| Compound | Symmetry | Method | Result |
|---|---|---|---|
| NaBeAsO4 | I-4 | DFT-r2SCAN | average QTAIM atomic volume of Na 8.6 Å^3; average QTAIM atomic volume of Be 1.4 Å^3; average QTAIM atomic volume of As 7.6 Å^3; average QTAIM atomic volume of O 16.6 Å^3 |
| trippkeite (CuAs2O4) | - | DFT-r2SCAN | B/G 2.06; longitudinal wave velocity 3.61 km s⁻¹; speed of sound (transverse waves) 1.96 km s⁻¹; average acoustic velocity 2.19 km s⁻¹; Debye temp. 264 K; κph,min 0.69 W/m-K |